DFT results

AgCuNaPS4 [No. 82] / PET-OMat-S (machine-learned potential) / unit cell volume (16 atoms) 333.5 Å³ / volume per atom 20.84 Å³
Co-Ni-Sn compound CoNiSn2 [No. 10] / r2SCAN / unit cell volume 203.8 Å³ / number of formula units Z 3